DFT results

According to HSEsol, CoNi5 in #123 has a conventional cell volume (Z = 1) of 63.45 Å³.
At the r2SCAN level, SmAgSi in #189 shows a conventional cell volume of 188.1 Å³ and a number of atoms in the cell of 9.
According to MS-B86bl, MnFe2In in #225 (remark: not the ground state) has a conventional cell volume of 224.5 Å³ and a number of formula units Z of 4.
According to r2SCAN+rVV10, Si(OH)2F2 in P21/c has a conventional cell volume (Z = 4) of 220.1 Å³.
According to r2SCAN+rVV10, LiAlO2 in Pna21 has a conventional cell volume (16 atoms) of 159.4 Å³.
According to MACE-MPA-0 (machine-learned potential), alpha-iron disilicide has a conventional cell volume of 37.94 Å³ and a number of atoms in the cell of 3.
At the r2SCAN level, Sc3ZrO in Cm shows a conventional cell volume of 383.6 Å³ and a number of formula units Z of 4.
At the r2SCAN+rVV10 level, rock-salt ScSb in Fm-3m shows a conventional cell volume (8 atoms) of 201.2 Å³ and a volume per atom of 25.15 Å³.
At the SevenNet-0 (machine-learned potential) level, TaNbMo in #107 shows a conventional cell volume (6 atoms) of 104.7 Å³.
According to SG4, Y3Ru2Zn4 in #12 has a conventional cell volume of 334.6 Å³, a number of formula units Z of 2 and a volume per atom of 18.59 Å³.
According to PBEsol, sodium zinc arsenate (NaZnAsO4) in #82 has a conventional cell volume of 210.6 Å³ and a number of formula units Z of 2.
At the r2SCAN+rVV10 level, bismuth tellurobromide (BiTeBr) in #62 shows a conventional cell volume (12 atoms) of 402.4 Å³.
According to r2SCAN, Pb3BiRhIr3O14 in #166 has a conventional cell volume (hexagonal axes) of 813.1 Å³ and a number of atoms in the cell of 66.
According to PBEsol, Ga2AlP3 in I-4m2 has a conventional cell volume (12 atoms) of 242.6 Å³.
At the r2SCAN level, MoPt5 in #65 shows a conventional cell volume (12 atoms) of 183.1 Å³.
According to r2SCAN, Mg2Rh5InB2 in P4/mbm has a conventional cell volume (Z = 2) of 269.6 Å³.
At the optPBE-vdW level, BaCo2Si in #59 shows a conventional cell volume of 163.5 Å³ and a number of formula units Z of 2.
According to rev-vdW-DF2, MoSSe in P3m1 has a conventional cell volume (9 atoms) of 171.9 Å³.
At the CHGNet 0.3.0 (machine-learned potential) level, tausonite (strontium titanate) shows a conventional cell volume of 61.35 Å³, a number of formula units Z of 1 and a volume per atom of 12.27 Å³.
According to HSEsol, Sn3Ge5Si2O20 in #35 has a conventional cell volume of 572.4 Å³, a number of atoms in the cell of 60 and a volume per atom of 9.540 Å³.
At the PET-OMat-S (machine-learned potential) level, Fe3Ge2 in #187 shows a conventional cell volume (5 atoms) of 68.41 Å³ and a volume per atom of 13.68 Å³.
According to PBEsol, Cu2P2S7 in C2/m has a conventional cell volume (Z = 2) of 437.6 Å³.
According to optB88-vdW, Zr3InB in #221 has a conventional cell volume of 102.1 Å³ and a number of formula units Z of 1.
According to PBEsol, ordered Mg0.6Zn0.4Se in #12 has a conventional cell volume of 390.1 Å³, a number of atoms in the cell of 20 and a volume per atom of 19.50 Å³.